Computed values

At the r2SCAN level, CaLaNi₂Ge₄ (Amm2, orthorhombic) shows a states at the Fermi level of 0.40 per eV per atom.
According to r2SCAN, Ce₂CoIn₈ (P4/mmm, tetragonal) has a states at the Fermi level of 0.51 per eV per atom.